We ran r2SCAN+rVV10 on Cl5K2MgRb (Immm) and found that its ΔE_hull is 16 meV per atom, its crystal binding energy relative to isolated atoms is 3.51 eV/atom and its mass density is 2.38 g cm⁻³.
We ran r²SCAN on NbS (I4_1md) and found that its average interband contribution to Im(ε) in the 800–2500 nm range is 33.
We ran HSE on CaAlGeH (P3m1) and found that its ΔH_f is -0.50 eV/atom.
When PtAl2 on Si(001) is calculated with r2SCAN with HSE06 band edges (remark: this method failed its lab check), the n-type SBH is 0.65 eV and the p-type SBH is 0.47 eV.
When CuGd2O14S2Te2 (P-1) is calculated with r2SCAN+U, the magnitude of C_Q(Cu) is 97.8 MHz, the position of the highest-frequency peak in the copper NQR spectrum is 49.9 MHz, the EFG V_zz (Te) is -49.0 ×10²¹ V/m², the EFG asymmetry (Te) is 0.18, the EFG V_zz (S) is -1.85 ×10²¹ V/m² and the EFG asymmetry (S) is 0.97.
When CuNi4S8 (F-43m) is calculated with r²SCAN, the mean Bader atomic volume of copper is 13.4 Å^3, the mean Bader atomic volume of nickel is 9.1 Å^3 and the mean Bader atomic volume of sulfur is 20.3 Å^3.
When AgCuO4Sc2 (P-6m2) is calculated with r²SCAN, the static ε_r is 12.3.
We ran r²SCAN on B2TiV2 (P4/mbm) and found that its real part ε_1 of the complex permittivity for 633 nm light is 5.0 and its imaginary relative permittivity (2nk) at 633 nm is 26.
When the 99Ru Mössbauer spectrum of Ti8Ni3Ru (P4/mmm) is calculated with r²SCAN, the isomer shift at Ru nuclei with respect to a metallic Ru absorber is 0.07 mm/s, the electric quadrupole interaction parameter eQV_zz for ruthenium is 0.11 mm/s, the EFG V_zz (Ru) is 1.43 ×10²¹ V/m² and the EFG asymmetry (Ru) is 0.00.
We ran optB86b-vdW on Br substituting for Se in HfSnS3Se (P-1) (1 in 4) (remark: doubtful: it includes the strain energy of another functional's geometry) and found that its substitution energy is -0.36 eV.
When TaTi2 (Fd-3m) is calculated with HSE, the density of states within about 0.2 eV of the Fermi energy is 0.876 states/eV per atom, the DOS spin polarization near E_F is -64.91 % and the max. atomic spin moment m_s is 0.960 μ_B.
We ran r2SCAN+rVV10 on Sb4TeY5 (Immm) and found that its mean net atomic charge of Y from Bader analysis is 1.73 e, its mean net atomic charge of Sb from Bader analysis is -1.80 e and its mean net atomic charge of Te from Bader analysis is -1.45 e.
We ran r²SCAN on Chevrel phase CaMo6S8 and found that its maximum ρλ over the transport axes is 40.1 ×10⁻¹⁶ Ω m².
We ran MACE-MPA-0 (machine-learned potential) on substitutional O on the C site (OC) (site 1 of 6) in C6Hf4NbTi (P3m1) (site fraction 1/24) and found that its substitution energy is -3.87 eV.
When Hf4PdZn3 (P4/mmm) is calculated with r²SCAN, the elastic constant C11 is 159 GPa, the elastic constant C12 is 118 GPa, the elastic constant C13 is 120 GPa, the elastic constant C33 is 157 GPa, the elastic constant C44 is 68.1 GPa and the elastic constant C66 is 70.1 GPa.
We ran r²SCAN on CaF6Ge (R-3) and found that its modulus of rigidity (G) is 18.0 GPa, its E-modulus is 36.0 GPa, its Poisson's ratio (μ) is 0.00, its mass density is 3.28 g cm⁻³, its bulk modulus is 8.4 GPa and its universal anisotropic index is 7.9.
When CuTa2 (I4/mcm) is calculated with r²SCAN, the minimum Cu–Cu interatomic distance is 2.40 Å and the NN Ta–Cu separation is 2.66 Å.
We ran r²SCAN on the (100) surface plane of CoErSi (Pnma) (terminated by Si over Co) and found that its mean in-plane tensile surface stress is 1.4 N/m.
When Al2Ge4Ru3 (Cmcm) is calculated with r²SCAN, the formation energy of the most stable exchange antisite pair is 0.20 eV.
We ran r2SCAN+U on KMn4O12P3 (Pnma) and found that its EFG V_zz (K) is 2.31 ×10²¹ V/m², its EFG asymmetry (K) is 0.01, its magnitude of C_Q(K) is 3.37 MHz and its position of the highest-frequency peak in the potassium NQR spectrum is 1.69 MHz.
We ran r2SCAN with HSE06 band edges on interstitial Si (Si_i) in LiN3Si2 (Cmc2_1) (in the growth regime where the defect forms most readily) and found that its formation energy (charge +3, Fermi level at VBM) is -1.12 eV, its formation energy (charge +2, Fermi level at VBM) is 1.23 eV, its formation energy (charge +1, Fermi level at VBM) is 4.29 eV, its formation energy (charge -1, Fermi level at VBM) is 12.02 eV and its formation energy (charge -2, Fermi level at VBM) is 16.25 eV.
When substitutional Al on the Ge site (AlGe) in stannite-type Cu2GeS4Zn (in the growth regime where the defect forms most readily) is calculated with r2SCAN with HSE06 band edges, the energy of defect formation with the Fermi level at the gap centre is 0.22 eV.
When Cl4CsTlZn (I4mm) is calculated with rMS-RPBEl, the ΔH_f is -1.24 eV/atom.
When Pd3Ti2 (C2/m) is calculated with WC, the density of states within about 0.2 eV of the Fermi energy is 1.053 states/eV per atom.